Within r2SCAN+U, CoSr2BaO5 in #140 is found to have a mean on-site force constant Φii of Ba of 86 N/m, a mean on-site force constant Φii of Sr of 112 N/m, a mean on-site force constant Φii of Co of 471 N/m and a mean on-site force constant Φii of O of 147 N/m.
C16H16S2 in #14 was studied in r2SCAN+rVV10, where its principal component of the electric field gradient at the sulfur site equals -24.0 ×10²¹ V/m², its S-site field-gradient asymmetry parameter equals 0.74, its S quadrupolar coupling constant CQ (absolute value) equals 40.3 MHz and its highest zero-field quadrupole resonance frequency of the S nuclei equals 21.9 MHz.